At the DFT-r2SCAN level, KLiP2O6 (C2/c) shows an E<sub>hull</sub> of 0.0 meV/atom, a cohesive energy of the solid of 5.09 eV per atom and a crystallographic density D<sub>x</sub> of 2.42 g/cm^3. According to r2SCAN+rVV10, triclinic RbCsGeOSe<sub>2</sub> (No. 2) has a conduction-band density-of-states effective mass of 0.43 mₑ, a conduction-band effective DOS at 300 K of 7e+18 cm⁻³, a ΔE to next CB of 1.16 eV, a m<sub>h</sub>* of 3.2 mₑ, a hole DOS effective mass of 6.6 mₑ and an effective density of states for holes at T = 300 K of 4.3e+20 cm⁻³. At the r2SCAN shifted to the HSE06 gap level, orthorhombic Ac<sub>2</sub>LiCsO<sub>4</sub> (No. 63) shows a static refractive index n(0) of 1.89, a high-frequency dielectric constant of 3.56, a real refractive index (589 nm) of 1.92, a long-wavelength refractive-index anisotropy of 0.013, a birefringence Δn at 589 nm of 0.014 and a constringence of 37. According to r2SCAN with HSE06 band edges, a vanadium substitutional on zinc in orthorhombic ordered Cd<sub>0.5</sub>Zn<sub>0.5</sub>S (No. 26) has a number of singly occupied orbitals in the +2 charge state of 1, a number of singly occupied orbitals in the +1 charge state of 2 and a number of singly occupied orbitals in the 0 charge state of 3. According to DFT-r2SCAN, FeNiRuAl (F-43m) has a site-resolved magnetic moment (Fe) of 3.22 Bohr magnetons, a site-resolved magnetic moment (Ni) of 0.71 Bohr magnetons and a site-resolved magnetic moment (Ru) of 0.78 Bohr magnetons. According to r2SCANh, triclinic ZrGe<sub>8</sub>Si<sub>15</sub>S<sub>48</sub> (No. 1) has a total magnetic moment per atom of 0.00 μB per atom. At the DFT-r2SCAN level, orthorhombic Ga<sub>3</sub>CuTi<sub>2</sub> (No. 69) shows a ΔE<sub>f</sub> of -0.41 eV per atom. At the DFT-r2SCAN level, thorium brannerite (ThTi<sub>2</sub>O<sub>6</sub>) (T = 300 K) shows a percentage ratio of third-order to harmonic forces under classical thermal sampling of 14, a four-phonon share of heat-carrying phonon scattering in per cent of 16 and a percentage contribution of tunneling to thermal conductivity of 14. According to DFT-r2SCAN, tetragonal Co<sub>2</sub>TaTi (No. 123) has a zz component of the Ti electric-field-gradient tensor in its principal axis system of -1.09 ×10²¹ V/m², an EFG asymmetry parameter η at the Ti site of 0.00, a Ti quadrupolar coupling magnitude of 6.51 MHz, a highest nuclear quadrupole resonance frequency of titanium of 1.40 MHz, a zz component of the Ta electric-field-gradient tensor in its principal axis system of 5.02 ×10²¹ V/m² and an EFG asymmetry parameter η at the Ta site of 0.00. According to DFT-r2SCAN, monoclinic Sn<sub>3</sub>Pd<sub>2</sub>Ca<sub>3</sub> (No. 12) has a Drude plasma energy ħΩ_p of 4.00 eV, a root-mean-square Fermi velocity of 5.98 ×10⁵ m/s, a product of electrical resistivity ρ and carrier mean free path λ of 20.2 ×10⁻¹⁶ Ω m², a plasma frequency along the direction where it is lowest of 3.54 eV, a Drude plasma energy (maximum over directions) of 4.80 eV and a product of bulk resistivity and mean free path (ρ<sub>0λ</sub>) along the optimal axis of 15.8 ×10⁻¹⁶ Ω m². At the DFT-r2SCAN level, orthorhombic CuGe<sub>2</sub>As<sub>3</sub> (No. 44) shows an ε′(633 nm) of 11 and a dielectric loss factor ε″ at 633 nm wavelength of 12. According to r2SCAN+rVV10 with HSE06 band edges, a film of cubic CdS(110) on Bi<sub>2</sub>Sn<sub>2</sub>O<sub>7</sub>(110) has a valence band offset E<sub>v</sub>(CdS) − E<sub>v</sub>(Bi<sub>2</sub>Sn<sub>2</sub>O<sub>7</sub>) of 0.959 eV. According to r2SCAN+U, orthorhombic NiAl<sub>2</sub>O<sub>4</sub> (nickel aluminate) (No. 74) has a m<sub>e</sub>* of 2.70 mₑ. According to DFT-r2SCAN, orthorhombic Hf<sub>3</sub>ScN (No. 31) has an absorptive part of the interband relative permittivity at 0.5 eV of 57, an absorptive part of the interband relative permittivity at 0.75 eV of 42, an absorptive part of the interband relative permittivity at 1 eV of 34, an absorptive part of the interband relative permittivity at 1.25 eV of 25, an absorptive part of the interband relative permittivity at 1.5 eV of 20 and an absorptive part of the interband relative permittivity at 2 eV of 17. At the DFT-r2SCAN level, orthorhombic Zn<sub>6</sub>Ag<sub>2</sub>Cu (No. 65) shows a wavelength at the reflectance minimum of 520 nm and a R<sub>min</sub> at the reflectivity dip of 66 %. According to DFT-PBEsol, orthorhombic Ga<sub>3</sub>AlCo<sub>4</sub>Y<sub>2</sub> (No. 38) (fixed Y<sub>2</sub>Rh<sub>4</sub>AlGa<sub>3</sub> cell) has a lowest optical-branch frequency at the BZ center (negative for an imaginary mode) of 52.00 1/cm. At the HSE06 + spin-orbit coupling level, electron carriers in tetragonal BaSe<sub>2</sub>S (No. 113) shows a maximum power factor divided by relaxation time at 300 K of 5.5 ×10¹⁰ W/(m K² s), a maximum power factor divided by relaxation time at 600 K of 18 ×10¹⁰ W/(m K² s) and a maximum power factor divided by relaxation time at 900 K of 34 ×10¹⁰ W/(m K² s). According to DFT-r2SCAN, hexagonal In<sub>4</sub>Ni<sub>2</sub>Y<sub>3</sub> (No. 174) has a bulk modulus B<sub>0</sub> of 82 GPa. According to r2SCAN+rVV10 with HSE06 band edges, Rh(111)/SrV<sub>2</sub>O<sub>6</sub>(001) (remark: this method failed a lab check: a barrier's change between two metals on one substrate) has a barrier height Φ<sub>Bn</sub> of 0.57 eV and a barrier height Φ<sub>Bp</sub> of 3.63 eV. At the DFT-r2SCAN level, orthorhombic Co<sub>2</sub>LaBC (No. 63) shows a ΔE<sub>f</sub> of 0.03 eV per atom. At the r2SCAN+rVV10 shifted to the HSE06 gap level, monoclinic PuSc<sub>2</sub>Tl<sub>3</sub>Se<sub>6</sub> (No. 12) shows a theoretical excess of the optical onset over the energy gap of 0.30 eV, a direct optical absorption onset E<sub>onset</sub> at 10 μm⁻¹ of 2.67 eV, a direct contribution to the absorption coefficient at 589 nm of 2.1 per μm and an ideal solar conversion efficiency of a 0.5 micron thick PV cell without phonon-assisted absorption of 22.0 %. According to DFT-r2SCAN, monoclinic Au<sub>2</sub>PdSr<sub>2</sub>Ba<sub>2</sub> (No. 12) has a Bader volume averaged over Ba sites of 32.1 Å3, a Bader volume averaged over Sr sites of 28.5 Å3, a Bader volume averaged over Pd sites of 43.1 Å3 and a Bader volume averaged over Au sites of 45.5 Å3. According to DFT-r2SCAN, cubic RuMnTaGe (No. 216) has a Bader volume averaged over Ta sites of 12.9 Å3, a Bader volume averaged over Mn sites of 11.7 Å3, a Bader volume averaged over Ru sites of 16.6 Å3 and a Bader volume averaged over Ge sites of 13.9 Å3. At the DFT-r2SCAN level, rhombohedral AlCuNiY (No. 160) shows a theoretical band gap of 0.00 eV.